Computed values

Within r²SCAN, cubic Y12Co6Ni (Im-3, #204) is found to have a d(log moment)/d(log volume) of 3.90 and a bulk modulus of 48.3 GPa.
Within r²SCAN, a neutral vacancy on the La sublattice (V_La) in orthorhombic LaIrIn4 (Pmma, #51) (24 atoms per supercell) is found to have a mean radial displacement of the defect's first coordination shell (positive outward) of -0.061 Å and a largest displacement magnitude among host-lattice atoms of 0.123 Å.